First-principles data

orthorhombic molybdenum trioxide
functional: BLYP
remark: it relaxed far from the starting structure
highest phonon at Γ with LO-TO splitting: 1004 cm⁻¹